According to r2SCAN+rVV10, Bi1 Ga3 O6 (P63/mmc) has a total spin moment of 0.00 μB/formula unit.
At the r2SCAN+rVV10 level, perovskite KNiF3 (Pm-3m) (remark: other calculations of this phase find no net moment) shows a total spin moment of 2.0 μB/formula unit.
At the DFT-r2SCAN level, Ge1 Rh3 Y2 (P63/mmc) shows a total spin moment of 0.00 μB/formula unit.
At the r2SCAN+U level, Ca1 F5 Mo1 (C2/c) shows a total spin moment of 3.00 μB/formula unit.
According to DFT-PBEsol, BaSrV2S6 (P-6m2) (remark: another spin order may be lower) has a total spin moment of 1.44 μB/formula unit.
According to DFT-r2SCAN, B1 Nb1 Ru1 (Pmma) has a total spin moment of 0.00 μB/formula unit.
At the DFT-r2SCAN level, Cr1 Fe2 V3 (P-3m1) shows a total spin moment of 1.31 μB/formula unit.
According to r2SCAN+D3(BJ), Hf2 S1 Se5 V1 (Cm) (remark: another spin order may be lower) has a total spin moment of 1.19 μB/formula unit.
According to r2SCAN+rVV10, ZrPd2 (Immm) has a total spin moment of 0.00 μB/formula unit.
According to DFT-r2SCAN, Al2 Ni1 Th1 (Cmcm) has a total spin moment of 0.00 μB/formula unit.
At the DFT (LDA) level, GdN (Fm-3m) shows a total spin moment of 6.99 μB/formula unit.
At the r2SCAN+rVV10 level, TiBr2 (P-3m1) (remark: in its own antiferromagnetic order) shows a total spin moment of 0.00 μB/formula unit.